According to r2SCAN, tetragonal SnIr2LaAs in #129 has a states at the Fermi level per eV per atom of its element (As 4p) of 0.20. According to r2SCAN, ZrAl3-type TlPd3 in #139 has a states at the Fermi level per eV per atom of its element (Pd 4d) of 0.18, a states at the Fermi level per eV per atom of its element (Tl 6s) of 0.063 and a states at the Fermi level per eV per atom of its element (Tl 6p) of 0.10.